DFT results

| Compound | Space group | System | Method | Remark | Result |
|---|---|---|---|---|---|
| Y5SbP4 | R-3m | - | HSE | - | theoretical band gap with spin-orbit coupling 0.00 eV |
| Sr12Co10O27 | P1 | gap: own, wavelength: 365, period: 100, width: 30, height: 150 | r2SCAN+U, with independent particles | - | film's refractive index n at 365 nm 2.48; film's extinction coefficient k at 365 nm 0.46 |
| La3InSe2 | Immm | - | r2SCAN+rVV10 | - | width of hyperbolic range 0.00 eV; mean interband ε2 from 800 to 2500 nm 22 |
| LaY3Pd4O10 | Pm | biaxially strained by +2.4% in the (001) plane | r²SCAN | - | energy relative to the unstrained cell 10.01 meV/atom; mean in-plane stress, positive in tension 4.924 GPa |
| InAlP2S8 | P222 | - | r2SCAN+rVV10 | - | distance to the next valence band 0.41 eV |
| moganite (SiO2) | C2/c | F on O's site, site 8f at 0.11 0.16 0.93, in the growth that favours it most | r2SCAN with HSE06 band edges | further charges may be stable | formation energy with Fermi level in mid gap 1.04 eV |
| Sm5Si3C | P63/mcm | - | r²SCAN | - | absorption of a small sphere in water (400 to 700 nm) 16 μm²/μm³; absorption of a small sphere in water (700 to 1350 nm) 6.6 μm²/μm³ |
| Mg4AuIn | Pmmm | - | r²SCAN | - | field gradient Vzz (In) 16.5 ×10²¹ V/m²; field gradient's asymmetry (In) 0.36; quadrupole coupling size (In) 307 MHz; highest NQR line (In) 50.7 MHz |
| NaLuO2 | P63/mmc | at 6 GPa | r²SCAN | - | lowest optical phonon at the zone centre (negative if imaginary) 41.82 cm⁻¹; mean electronic relative permittivity 3.459; long-wavelength refractive index (mean over directions) 1.860; birefringence (extraordinary less ordinary index) -0.236 |
| SrSnSiO5 | C2/c | - | r²SCAN | - | mean phonon frequency (Sr) 138 cm-1; mean phonon frequency (Sn) 214 cm-1; mean phonon frequency (Si) 575 cm-1; mean phonon frequency (O) 476 cm-1 |
| BeCdSe2 | P-4m2 | - | r²SCAN | - | density 5.160 g/cm³; mean distance to the nearest neighbour 2.373 Å; lattice constant a 3.913 Å; lattice constant c 5.872 Å; mean distance from the Cd site to its 4 nearest neighbours 2.623 Å |
| MnCoRh2 | P4/mmm | - | r²SCAN | - | volume 13.6 Å³/atom |
| Zr3Rh2Pd | P4/mmm | - | r²SCAN | - | field gradient Vzz (Rh) -0.73 ×10²¹ V/m²; field gradient's asymmetry (Rh) 0.00; field gradient Vzz (Pd) 1.31 ×10²¹ V/m²; field gradient's asymmetry (Pd) 0.00; quadrupole coupling size (Pd) 20.9 MHz; highest NQR line (Pd) 6.28 MHz |
| tetragonal BiOF(001)/cubic GeTe(100) | - | - | r2SCAN+rVV10 | - | work of separation 0.38 J/m²; shortest distance across 2.77 Å; interface dipole -0.02 eV |
| Hf3Ge3N8 | R-3m | - | r2SCAN+D3(BJ)-ATM | - | theoretical smallest direct gap 2.139 eV |
| NaTa3N5 | Cmcm | - | r²SCAN | - | unscreened plasma energy of free electrons 2.47 eV; least unscreened plasma energy over polarisations 2.40 eV; lowest plasmon 15.67 eV; sunlight absorbed by an opaque piece 70 %; daylight through a 10 nm film 71 %; width of hyperbolic range 0.00 eV |